Crystal; Symmetry; Functional; Result
beta-InSe; -; DFT-LDA; "unit-cell volume 227.5 Å³; number of atoms in the cell 8"
Sc2ZrAlC; P4/mmm; MS1; unit-cell volume (5 atoms) 92.23 Å³
AuCu3-type LaPd3; -; DFT (r2SCAN); unit-cell volume (Z = 1) 74.13 Å³
GaCuS2; P3m1; DFT (PBEsol); "unit-cell volume (4 atoms) 66.64 Å³; volume per atom 16.66 Å³"
WFe3Ir4; C2/m; DFT (r2SCAN); "unit-cell volume 219.5 Å³; number of atoms in the cell 16"
Bi2SbAs; Pm; DFT (PBEsol); "unit-cell volume 120.6 Å³; number of formula units Z 1"
Al23GeB8N32; P1; DFT (r2SCAN); "unit-cell volume 1239 Å³; number of formula units Z 2"
La3Pd3Bi4; I-43d; DFT (PBE); "unit-cell volume 1080 Å³; number of atoms in the cell 40"
Au4ZnCdSi2Se8; Pm; DFT (r2SCAN); "unit-cell volume (16 atoms) 402.5 Å³; volume per atom 25.16 Å³"
SrSnO2; Pmmn; r2SCAN+rVV10; "unit-cell volume 164.1 Å³; number of formula units Z 2"
CrAs; P6_3/mmc; PET-OMat-S (machine-learned potential); "unit-cell volume 65.89 Å³; number of atoms in the cell 4"
TaGa2Al3; P-4m2; DFT-LDA; unit-cell volume (6 atoms) 97.99 Å³
In2AlGaTe4; C2; vdW-DF2; unit-cell volume (16 atoms) 622.5 Å³
Hf2CuAg; Cmm2; DFT (PBEsol); "unit-cell volume (Z = 2) 140.8 Å³; volume per atom 17.60 Å³"
Ga2AlP2As; P-3m1; optB88-vdW; "unit-cell volume 109.2 Å³; number of formula units Z 1; volume per atom 18.21 Å³"
Sc2NbNi9; P6_3/mmc; DFT (r2SCAN); unit-cell volume (24 atoms) 293.0 Å³